Computed values

| formula | space group | theory | result |
|---|---|---|---|
| CdI2-type MgI₂ | - | LDA | unit cell volume 96.21 Å³; number of formula units Z 1; volume per atom 32.07 Å³ |
| YRu | Pm3̄m | SevenNet-l3i5 (machine-learned potential) | unit-cell volume (Z = 1) 39.76 Å³; volume per atom 19.88 Å³ |